Calculated properties

Within DFT-r2SCAN, CdIn₄As₄Te [R3m] is found to have a cell volume (hexagonal axes, Z = 3) of 891.5 Å³. Within optB88-vdW, cubic germanium monosulfide [Fm-3m] is found to have a cell volume of 167.3 Å³ and a number of formula units Z of 4. HfGe₂SiO₈ [Pmmm] was studied in DFT-r2SCAN, where its cell volume equals 118.3 Å³ and its number of formula units Z equals 1. Y₄HfZrSi₂O₁₄ [Cm] was studied in MACE-MPA-0 (machine-learned potential), where its cell volume equals 659.6 Å³, its number of formula units Z equals 2 and its volume per atom equals 14.99 Å³. CsTiVW₇Si₁₈N₃₆ [P-6m2] was studied in DFT-r2SCAN, where its cell volume (Z = 1) equals 849.3 Å³ and its volume per atom equals 13.27 Å³. Within TM, BeSnGe₂P₄ [I-4] (remark: doubtful: it relaxed to a cell whose proportions differ from the given one's by over 8%) is found to have a cell volume of 314.2 Å³ and a number of atoms in the cell of 16. Within PBE+D3(BJ), W3MoSe6Te2 [Pmm2] is found to have a cell volume (12 atoms) of 250.9 Å³. intermetallic Ti₄WCo₃ [P4/mmm] was studied in DFT (LDA), where its cell volume equals 104.0 Å³ and its number of formula units Z equals 1. Pr2NI [P63/mmc] was studied in DFT-r2SCAN, where its cell volume (Z = 2) equals 196.2 Å³. Within PET-OMat-S (machine-learned potential), titanium chromium aluminum carbide (Ti₃Cr₃Al₂C₄) [P3m1] is found to have a cell volume (12 atoms) of 138.6 Å³ and a volume per atom of 11.55 Å³. Within SevenNet-l3i5 (machine-learned potential), NaGe3P3 [Pmc21] is found to have a cell volume (Z = 2) of 325.3 Å³. Within DFT-r2SCAN, Ta5Pb [Cmmm] is found to have a cell volume (12 atoms) of 225.5 Å³. Within DFT-PBEsol, C15 ZrFe2 [Fd-3m] is found to have a cell volume of 333.3 Å³, a number of atoms in the cell of 24 and a volume per atom of 13.89 Å³. Within DFT-HSE06, intermetallic Co₂NiAl₃ [C2/m] is found to have a cell volume of 140.7 Å³ and a number of formula units Z of 2. Hg₃Zn₅S₆Se₂ [P3m1] was studied in DFT-PBEsol, where its cell volume equals 355.7 Å³ and its number of formula units Z equals 1. Within rVV10, beta-AgI [P63mc] is found to have a cell volume of 144.8 Å³ and a number of atoms in the cell of 4.